| Crystal | Space group | Method | Result | lab value |
|---|---|---|---|---|
| NbPtSi2 | P4/nmm, No. 129 | PBEsol+DMFT | Sommerfeld coefficient γ 5.128 mJ/(mol K²) | - |
| 1T-NbTe2 | P-3m1, No. 164 | r²SCAN+DMFT at 600 K with a fixed double counting, paramagnetic | paramagnetic DMFT band gap 0.0 eV; DFT+DMFT mass enhancement factor 1.14; coefficient of the T-linear electronic heat capacity per formula unit in DMFT 5.4 mJ/(mol K²); largest equal-time local moment along one axis in DMFT 1.75 μ_B; largest PM-state long-lived site magnetic moment along one axis calculated with DMFT 0.20 μ_B | NbTe2 (C2/m): Sommerfeld coefficient 3 mJ/(mol K²); NbTe2 (phase not stated): band gap 0 eV (metallic, no gap) |
| HfPt | Pnma, No. 62 | r2SCAN | formation energy relative to the convex hull 20 meV/atom; crystal binding energy relative to isolated atoms 7.22 eV atom⁻¹; density of states at the Fermi level 0.59 per eV per atom; unenhanced Sommerfeld coefficient γ 2.80 mJ/(mol K²); density 16.64 g/cm^3; heat of formation with spin-orbit effects included -1.202 eV atom⁻¹ | HfPt (phase not stated): formation enthalpy -226.7 kJ/mol (crystal structure not reported) |
| Mo2C | P-31m | r2SCAN | S_vib(50 K) 3.6 J/(mol K); S_vib(100 K) 18.0 J/(mol K); S_vib(200 K) 45.9 J/(mol K); S_vib(298 K) 67.8 J/(mol K); S_vib(600 K) 113.4 J/(mol K); S_vib(1000 K) 150.0 J/(mol K) | Mo2C (phase not stated): standard entropy 65.82 J/(mol K) (298.15 K) |